First-principles data

CsSnI3 (Pnma) | r2SCAN shifted to the HSE06 gap with spin–orbit coupling | computed optical absorption onset relative to Eg 0.00 eV | E_onset (direct absorption, α = 10/μm) 1.76 eV | direct absorption coefficient at 589 nm 14 per μm | η_max of an ideal 0.5 μm thick solar cell (direct transitions only) 20.9 %
BiB3O6 (Pca21), B vacancy, site 4a at 0.0 0.82 0.08, in the growth that favours it most | r2SCAN with HSE06 band edges (remark: further charges may be stable) | formation energy (EF = Eg/2) 1.30 eV
molybdenum disilicide (001) (I4/mmm) deposited on Sr3GeO(010) (Pnma) | r2SCAN+rVV10 | shortest interatomic distance across the interface 1.67 Å
A15 W, biaxially strained by +1.5% in the (001) plane | DFT (r2SCAN) (remark: without LO-TO splitting) | highest-frequency Γ mode without LO–TO splitting 247 1/cm